Computed values

Compound & Space group & System & Theory & Remark & Surface energy per unit area [J/m²] \\
\hline
Sr$_{6}$P$_{3}$N & R-3 & (21-34) surface plane & r2SCAN+rVV10 & - & 0.73 \\
titanium monoboride (TiB) & Pnma & (100) surface plane, terminated by Ti over B & DFT-r2SCAN & - & 3.80 \\
HfCrFeAl & F-43m & (110) surface plane, thickness t = 6.5 Å & DFT-r2SCAN & doubtful: the cell isn't fully relaxed & 2.30 \\
lanthanum oxyselenide (La$_{2}$O$_{2}$Se) & P-3m1 & (01-11) surface plane & DFT-r2SCAN & - & 0.56 \\
lanthanum fluoroselenide (LaSeF) & P6$_{3}$/mmc & (10-13) surface plane & DFT-r2SCAN & - & 0.76 \\
SrCu$_{4}$Sn$_{2}$ & I4/mcm & (101) surface plane, thickness t = 5.6 Å & DFT-r2SCAN & - & 0.93 \\
Ba$_{3}$Sr$_{9}$Bi$_{4}$Br$_{12}$ & C2 & (021) surface plane & DFT-r2SCAN & - & 0.24 \\
ordered Cd$_{0.75}$Zn$_{0.25}$Te & I-42m & (001) surface plane & r2SCAN+rVV10 & - & 0.48 \\
PtCu6 & R-3m & (10-11) surface, 10.4 Å film & DFT-HSE06 & doubtful: it includes the strain energy of another functional's geometry & 1.48 \\
Hf$_{6}$PtSe$_{2}$ & P-62m & (10-10) surface plane, thickness t = 6.4 Å & DFT-PBEsol & - & 1.39 \\
GaAl4P4As & Cm & (010) surface, 3.9 Å film & r2SCAN+D4 & doubtful: it includes the strain energy of another functional's geometry & 0.87 \\
Zn$_{3}$ScGaO$_{6}$ & R3m & (11-23) surface plane & DFT-r2SCAN & - & 1.41 \\
Sr4Ca4Ti3Ge5O24 & I41/a & (110) surface & DFT-r2SCAN & - & 1.31 \\
Fe$_{6}$PtPdNi$_{2}$ & P4mm & (110) surface plane, thickness t = 5.6 Å & DFT-HSE06 & doubtful: it includes the strain energy of another functional's geometry & 1.96 \\
Zr$_{2}$Rh$_{5}$Ga & Pbam & (201) surface plane & DFT-r2SCAN & - & 2.14 \\
C$_{8}$H$_{10}$Cl$_{2}$MnN$_{4}$O$_{2}$ & C2/c & (100) surface plane, terminated by H over C & r2SCAN+rVV10 & - & 0.15 \\